First-principles data

r2SCAN+U predicts that Mn1 O3 V1 (Cmcm) has a field gradient Vzz (Mn) of 1.38 ×10²¹ V/m², a field gradient's asymmetry (Mn) of 0.80, a quadrupole coupling size (Mn) of 11.0 MHz, a highest NQR line (Mn) of 3.01 MHz, a field gradient Vzz (V) of 7.73 ×10²¹ V/m² and a field gradient's asymmetry (V) of 0.06.
DFT (r2SCAN) gives Co3 Sc2 Zn1 (R-3m) a field gradient Vzz (Sc) of -0.93 ×10²¹ V/m², a field gradient's asymmetry (Sc) of 0.00, a quadrupole coupling size (Sc) of 4.93 MHz, a highest NQR line (Sc) of 1.06 MHz, a field gradient Vzz (Co) of 1.16 ×10²¹ V/m² and a field gradient's asymmetry (Co) of 0.17.
r2SCAN+U predicts that Ag1 F6 Ni1 Pd1 (P4_2nm) has a field gradient Vzz (Ag) of 17.2 ×10²¹ V/m², a field gradient's asymmetry (Ag) of 0.18, a field gradient Vzz (Ni) of -3.74 ×10²¹ V/m², a field gradient's asymmetry (Ni) of 0.02, a quadrupole coupling size (Ni) of 14.7 MHz and a highest NQR line (Ni) of 7.33 MHz.
DFT (r2SCAN) gives rhombohedral Ba2BiTaO6 a field gradient Vzz (Ba) of 4.65 ×10²¹ V/m², a field gradient's asymmetry (Ba) of 0.00, a quadrupole coupling size (Ba) of 26.5 MHz, a highest NQR line (Ba) of 13.3 MHz, a field gradient Vzz (Bi) of 0.56 ×10²¹ V/m² and a field gradient's asymmetry (Bi) of 0.00.